Compound; Symmetry; Functional; Remark; Result
Tl2MgSc4S8; P2/m, #10; r²SCAN+rVV10; -; M_tot per f.u. 0.00 Bohr magnetons
Nb5MoNiCuB6; Cm, #8; r2SCAN meta-GGA; -; magnetic moment per formula unit 0.00 μB
cubic perovskite LaMnO3; -; DFT (PBE); -; total spin moment per formula unit 3.63 μB
KMnZn3F9; P-6c2, #188; PBE+U; another spin order may be lower; total spin moment 5.00 μB per formula unit
HeCoF3; P4/mbm, #127; HSE06 hybrid DFT; -; net moment 0.00 μB/formula unit
LaNiCoSn2; P4/nmm, #129; r2SCAN meta-GGA; another spin order may be lower; net magnetic moment 0.98 μB per formula unit
Zr6PdZn5; Immm, #71; r2SCAN meta-GGA; -; magnetic moment 0.00 μB/formula unit
Hg2SiSe4; P-42m, #111; r2SCAN meta-GGA; -; magnetic moment 0.00 μB per formula unit
In2AlAs3; I-4m2, #119; r2SCAN meta-GGA; -; net moment per formula unit 0.00 μB
RbBa3Ca12Nb16O48; Pmmm, #47; r2SCAN meta-GGA; -; total spin moment 0.00 μB per formula unit
TlBiS2; R-3m, #166; r²SCAN+rVV10; -; total magnetic moment per formula unit 0.00 μB
TlPdSe2; Cmcm; r2SCAN meta-GGA; -; M_tot per f.u. 0.00 Bohr magnetons
Cd6Si2As5I5; C2, #5; r²SCAN+rVV10; -; net magnetic moment 0.00 μB/formula unit
SmBi2O4I; P4/mmm; DFT (PBE); 4f moments left out; magnetic moment per formula unit 0.00 μB
Pb7S2Br10; Pm, #6; r²SCAN+rVV10; -; net magnetic moment 0.00 μB per formula unit
VPtSe2Te2; Pm, #6; r²SCAN+D3(BJ); another spin order may be lower; net magnetic moment 1.07 μB per formula unit